Simulation summary

At the r2SCAN with spin–orbit coupling level, conduction electrons in SbSeI (Pnma) shows a Seebeck coefficient at 900 K (doping 1e+18 per cm³) of -634 μV/K, a Seebeck coefficient at 900 K (doping 1e+19 per cm³) of -437 μV/K, a Seebeck coefficient at 900 K (doping 1e+20 per cm³) of -242 μV/K and a Seebeck coefficient at 900 K (doping 1e+21 per cm³) of -72 μV/K. According to r²SCAN, Cs₃SiF₇ (P4/mbm) has an elastic constant (C11) of 32.8 GPa, an elastic constant (C12) of 23.8 GPa, an elastic constant (C13) of 21.2 GPa, an elastic constant (C33) of 53.9 GPa, an elastic constant (C44) of 16.1 GPa and an elastic constant (C66) of 15.5 GPa. According to r²SCAN, the (113) surface of ZrPtGe₂ (P4/nmm) has a surface energy of 1.39 J/m². According to HSE, Cs₃LiCo₂Br₈ (P3̄m1) has a calculated least direct gap of 4.10 eV. According to mBJ, SnWMoS6 (Cm) has a calculated smallest direct gap of 0.603 eV. According to r²SCAN, SrPt₆B₂ (P6/mmm) has a field gradient Vzz (Sr) of 8.41 ×10²¹ V/m², a field gradient's asymmetry (Sr) of 0.00, a quadrupole coupling size (Sr) of 62.0 MHz, a highest NQR line (Sr) of 10.3 MHz and a field gradient's asymmetry (B) of 0.00. According to r²SCAN, B19 WIr has a superconducting temperature at other mu star (0.10) of 2.3 K and a superconducting temperature at other mu star (0.16) of 0.70 K. At the r²SCAN level, VMoIrPt (Pmmm) shows a plasma frequency of 6.10 eV, a rms Fermi velocity of 6.31 ×10⁵ m/s, a resistivity times mean free path of 8.80 ×10⁻¹⁶ Ω m², a lowest plasma frequency of 6.09 eV, a highest plasma frequency of 6.11 eV and a resistivity times mean free path along best axis of 8.54 ×10⁻¹⁶ Ω m². At the r²SCAN level, MgZn₂Sb₂ (P3̄m1) shows a mean Bader basin volume (Mg) of 7.5 Å³, a mean Bader basin volume (Zn) of 16.9 Å³ and a mean Bader basin volume (Sb) of 38.0 Å³. According to r2SCAN+U, MgCoO₃ (P1̄) has a shear modulus of 100 GPa, a Young's modulus of 254 GPa, a Poisson ratio of 0.27, a density of 4.65 g/cm³, a hydrostatic bulk modulus of 183 GPa and a universal anisotropy index of 0.06. According to HSE, NbAu (P4/mmm) (biaxially strained by +1% in the (001) plane) has a calculated band gap of 0.00 eV. At the GGA-PBEsol level, V5B2S2 (Cmce) shows a formation energy of -0.86 eV per atom.